formula & symmetry & method & result \\
\hline
Mn3SnC & Pm-3m & DFT (PBE) & unit cell volume (Z = 1) 58.82 Å³ \\
Zn3CdHg2S6 & P1 & DFT (PBEsol) & unit cell volume 263.2 Å³; number of formula units Z 1 \\
thorium(IV) selenite (Th(SeO3)2) & Pna2_1, no. 33 & DFT (r2SCAN) & unit cell volume 542.5 Å³; number of atoms in the cell 36 \\
ordered In0.5Ga0.25Al0.25P & P3m1, no. 156 & DFT (LDA) & unit cell volume (8 atoms) 178.6 Å³ \\